Computed values

At the r2SCAN+rVV10 level, Ba2 Cl2 Mn1 O2 (space group I4/mmm) (remark: not the ground state) shows a conventional cell volume (Z = 2) of 287.1 Å³ and a volume per atom of 20.50 Å³.
According to r2SCAN0, Tl4Ca3O9 (space group Cm) has a conventional cell volume (Z = 2) of 438.1 Å³ and a volume per atom of 13.69 Å³.
At the r2SCAN meta-GGA level, Bi2 Cu1 K4 Rb1 (space group R-3m) shows a unit-cell volume (hexagonal axes) of 918.1 Å³ and a number of formula units Z of 3.
At the r2SCAN meta-GGA level, Sr2Ir2GaSi (space group P4mm) shows a unit cell volume (Z = 1) of 139.7 Å³.
At the r2SCAN meta-GGA level, antiperovskite Sm3SnC shows a volume of the unit cell (Z = 1) of 126.3 Å³.
According to DFT-LDA, MgPb4SnSe2S4 (space group Pm) has a unit cell volume (Z = 1) of 296.4 Å³ and a volume per atom of 24.70 Å³.
According to HSE06 hybrid DFT, AuRhSe2 (space group R-3m) has a unit cell volume (hexagonal axes, 12 atoms) of 262.8 Å³ and a volume per atom of 21.90 Å³.
According to r2SCAN meta-GGA, Nb3Mn3Si2B (space group P-62m) has a unit cell volume (Z = 1) of 120.3 Å³ and a volume per atom of 13.37 Å³.
According to r2SCAN meta-GGA, Ag3 Au4 (space group Immm) has a unit cell volume (14 atoms) of 243.6 Å³ and a volume per atom of 17.40 Å³.
According to r2SCAN+rVV10, In1 Mn2 Te4 Tl1 (space group Ima2) has a cell volume V (Z = 4) of 1140 Å³.
According to r2SCAN meta-GGA, Dy1 F6 Rb3 (space group Fm-3m) has a unit cell volume (Z = 4) of 876.8 Å³.
At the r2SCAN meta-GGA level, barium hexafluoroplumbate (space group R-3m) shows a cell volume (hexagonal axes, Z = 3) of 380.5 Å³.
At the DFT (PBEsol) level, Zn7S3Te4 (space group R3m) shows a cell volume (hexagonal axes, Z = 3) of 1012 Å³.
At the B3LYP level, beta-SrCN2 (space group R-3m) shows a unit cell volume (hexagonal axes) of 211.8 Å³, a number of formula units Z of 3 and a volume per atom of 17.65 Å³.
According to vdW-DF3-opt2, Al1 F5 K1 Rb1 (space group Pmmm) has a volume of the conventional unit cell (Z = 1) of 135.6 Å³.
According to HSE06 hybrid DFT, Ag1 Al1 Mo1 Nb1 (space group P4mm) has a unit cell volume of 67.61 Å³ and a number of formula units Z of 1.